First-principles data

Compound	Symmetry	Functional	Remark	Result
Mg2BN2Cl	Pbca	r2SCAN	without LO-TO splitting	highest zone-center phonon 1810 cm-1
tetragonal CuNb5	P4/mmm, No. 123	r2SCAN	-	permittivity at 633 nm (ε1) -8.4; permittivity at 633 nm (ε2) 24